Crystal  Symmetry  System  Method  Result
MnGe2O6  P42/mnm  temperature: 300  Boltzmann equation in r2SCAN  mean fractional phonon linewidth at T = 300 K from r²SCAN Boltzmann transport calculations 0.82 %; ratio of coherence conductivity κ_c to total lattice thermal conductivity κ_L at 300 K (BTE with the r2SCAN functional) 1.57 %
SrMo₂O₇  C2/c  temperature: 300  Boltzmann equation in r2SCAN  mean fractional phonon linewidth at T = 300 K from r²SCAN Boltzmann transport calculations 47.85 %
Gd₃AsO₃  C2/m  temperature: 300  Boltzmann equation in r2SCAN  mean fractional phonon linewidth at T = 300 K from r²SCAN Boltzmann transport calculations 2.85 %; ratio of coherence conductivity κ_c to total lattice thermal conductivity κ_L at 300 K (BTE with the r2SCAN functional) 9.37 %